Calculated properties

CaEuBe3O5 (P3) by r²SCAN → cell volume V (Z = 1) 118.0 Å³
TaVIr2 (I-4m2, #119) by rMS-RPBEl → conventional cell volume (Z = 2) 117.8 Å³
CsKAg2Te2 (P-3m1, #164) by PBEsol → cell volume 200.0 Å³, number of formula units Z 1
NbMoN2 (P3m1, #156) by PBEsol → unit cell volume (12 atoms) 122.0 Å³